Simulation summary

Calculations on RbKPtP2 (Cmcm) with r²SCAN+rVV10 yield a theoretical density of 4.78 g/cm³, a formation energy with respect to competing phases of 3 meV atom⁻¹ and an E_coh of 3.64 eV per atom.
Calculations on NaCuFe2O4 (C2) with DFT (r2SCAN) yield a theoretical density of 3.98 g/cm³ and an E_coh of 4.67 eV per atom.
Calculations on Sc2NiSi2 (Immm) with DFT (r2SCAN) yield a theoretical density of 4.22 g/cm³, a formation energy with respect to competing phases of 75 meV atom⁻¹, an E_coh of 5.23 eV per atom and a N(EF) of 0.61 per eV per atom.
Experiment gives YAgTe2 (P3m1) a density of 6.6 g/cm³ (trigonal, CuScS2 type, X-ray). Calculations on YAgTe2 (P3m1) with r²SCAN+rVV10 yield a theoretical density of 5.99 g/cm³, a formation energy with respect to competing phases of 31 meV atom⁻¹ and an E_coh of 4.18 eV per atom.
With DFT (r2SCAN), we obtain for H4Si6CO12 (R-3m) a theoretical density of 1.58 g/cm³, a formation energy with respect to competing phases of 16 meV atom⁻¹ and an E_coh of 5.84 eV per atom.
With DFT (PBE), we obtain for GdScGe (I4/mmm) a theoretical density of 6.39 g/cm³, a formation energy with respect to competing phases of -21 meV atom⁻¹, an E_coh of 4.59 eV per atom and a N(EF) of 0.70 per eV per atom.
Calculations on BaBeCl4 (I-4) with r²SCAN+rVV10 yield a theoretical density of 3.44 g/cm³ and an E_coh of 4.26 eV per atom.
With DFT (r2SCAN), we obtain for Sr3Mg3Sb4 (I-43d) a theoretical density of 4.48 g/cm³, a formation energy with respect to competing phases of 272 meV atom⁻¹ and an E_coh of 2.83 eV per atom.
Calculations on Rb2FeCl6 (I4/mmm) with DFT (PBE) yield a theoretical density of 2.84 g/cm³, a formation energy with respect to competing phases of 24 meV atom⁻¹ and an E_coh of 2.97 eV per atom.
With DFT (LDA), we obtain for MgTiIr2 (Fm-3m) a theoretical density of 13.50 g/cm³ and a N(EF) of 0.02 per eV per atom.
In experiments on LiI (P63/mmc), a = 4.48 Å (hexagonal). In experiments on LiI (cubic, Fm-3m), the density is 4.08 g/cm³. Calculations on LiI (lithium iodide) (P6_3/mmc) with DFT (PBEsol) yield a theoretical density of 4.346 g/cm³, a mean nearest-neighbour (NN) spacing of 2.946 Å, a lattice parameter a of 4.154 Å, a unit-cell parameter c of 6.844 Å and a shortest interatomic distance involving Li of 2.946 Å.
Calculations on As3PO2S4 (P2_1/m) with r²SCAN+D4 yield a theoretical density of 3.02 g/cm³ and a formation energy with respect to competing phases of 73 meV atom⁻¹.
With DFT (r2SCAN), we obtain for LaThSi2 (Cmcm) a theoretical density of 7.07 g/cm³, a formation energy with respect to competing phases of 3 meV atom⁻¹, an E_coh of 5.56 eV per atom and a N(EF) of 0.51 per eV per atom.
Calculations on LaNi (Cmcm) with DFT (r2SCAN) yield a theoretical density of 7.22 g/cm³, a formation energy with respect to competing phases of -15 meV atom⁻¹, an E_coh of 4.56 eV per atom and a N(EF) of 0.79 per eV per atom.
With rev-vdW-DF2, we obtain for SiI2 (P-3m1) a theoretical density of 4.59 g/cm³.
Experiment gives CoO2H (R-3m) a density of 4.92 g/cm³ (NaHF2 type, X-ray density, X-ray powder diffraction). With r²SCAN+U, we obtain for heterogenite (cobalt oxide hydroxide) (R-3m) a theoretical density of 5.03 g/cm³.